Simulation summary

Task: estimate the rVV10 result for a two-dimensional (2D) nanosheet of Zr<sub>3</sub>Se<sub>4</sub>Te<sub>2</sub> (space group C2/m) (1-layer slab).
Answer: electronic DOS in a window of about ±0.2 eV centered on the Fermi energy 0.197 states/eV per atom

Task: estimate the HSE06 hybrid DFT result for Zr<sub>4</sub>Pd<sub>5</sub>In (space group P4/mmm).
Answer: electronic DOS in a window of about ±0.2 eV centered on the Fermi energy 0.663 states/eV per atom

Task: estimate the HISS result for ScInN (space group R-3m).
Answer: electronic DOS in a window of about ±0.2 eV centered on the Fermi energy 0.267 states/eV per atom

Task: estimate the DFT (PBEsol) result for the (100) facet of TiVGe (space group Pnma) (t<sub>film</sub> = 9.9 Å) (remark: doubtful: the cells may be in different spin or electronic states, so their differences needn't come from the stated change).
Answer: electronic DOS in a window of about ±0.2 eV centered on the Fermi energy 0.849 states/eV per atom

Task: estimate the HSE06 hybrid DFT result for ScCoFeGe<sub>2</sub> (space group I-4m2) ((001) plane strained biaxially by -0.75%).
Answer: electronic DOS in a window of about ±0.2 eV centered on the Fermi energy 0.325 states/eV per atom, strain energy E<sub>s</sub> 1.499 meV per atom and half-trace of the in-plane stress tensor (compression negative) -2.124 GPa

Q: What does DFT-LDA give for La<sub>4</sub>BiAsSb<sub>2</sub> (space group P2/m)?
A: The electronic DOS in a window of about ±0.2 eV centered on the Fermi energy is 0.147 states/eV per atom.

Task: estimate the r2SCAN+SOC result for Ti<sub>2</sub>ZrS<sub>5</sub>Se (space group P3m1).
Answer: electronic DOS in a window of about ±0.2 eV centered on the Fermi energy 0.112 states/eV per atom

Q: What does DFT-LDA give for rock-salt NbC (space group Fm-3m)?
A: The electronic DOS in a window of about ±0.2 eV centered on the Fermi energy is 0.370 states/eV per atom and the average v<sub>F</sub> is 7.998 10⁵ m/s.